With r2SCAN+U, we obtain for cesium uranium oxide (Cs$_3$U$_2$O$_7$) (space group Cmcm, No. 63) a cell volume V (Z = 4) of 924.0 Å³. With HSE06, we obtain for magnesium zirconium oxide (MgZrO$_3$) (space group Imma, No. 74) a conventional cell volume of 235.1 Å³ and a number of atoms in the cell of 20.